DFT results

ZrGeO4 [I41/amd], holes; r2SCAN with spin–orbit coupling; highest power factor over relaxation time (300 K): 23 ×10¹⁰ W/(m K² s); highest power factor over relaxation time (600 K): 47 ×10¹⁰ W/(m K² s); highest power factor over relaxation time (900 K): 58 ×10¹⁰ W/(m K² s)
Ca2Bi2Se5 [P-3m1], conduction electrons; HSE06 with spin–orbit coupling; highest power factor over relaxation time (with a coefficient of at least 100 microvolt per K, 600 K): 5.7 ×10¹⁰ W/(m K² s)